Calculations on Zr2Nb5In intermetallic (#123) with isotropic Eliashberg theory in r²SCAN yield a superconducting temperature by isotropic Eliashberg theory in r2SCAN of 11.7 K. Calculations on TcRu3 intermetallic (#187) with isotropic Eliashberg theory in r²SCAN yield a superconducting temperature by isotropic Eliashberg theory in r2SCAN of 3.2 K.